compound & theory & result \\
\hline
ZnSe (110) [F-43m]/OsAl2 (001) [I4/mmm] stack & r2SCAN+rVV10 with HSE06 band edges & VBO (ZnSe − OsAl2) -0.69 eV; CBO (ZnSe − OsAl2) 0.62 eV \\
Ca3SiO (100) [Pnma]/BeS (110) [F-43m] stack & r2SCAN+rVV10 with HSE06 band edges & VBO (Ca3SiO − BeS) 3.54 eV; CBO (Ca3SiO − BeS) 0.01 eV \\
P-4m2 AlInAs2(100) [zincblende (110)] on Pbcn CaB2O4(001) & r2SCAN+rVV10 with HSE06 band edges & VBO (AlInAs2 − CaB2O4) 3.16 eV; CBO (AlInAs2 − CaB2O4) -2.66 eV \\
Pm-3m RbHgF3(110) on Pnma MoO3(100) & r2SCAN+rVV10 with HSE06 band edges & VBO (RbHgF3 − MoO3) 2.20 eV; CBO (RbHgF3 − MoO3) 1.22 eV \\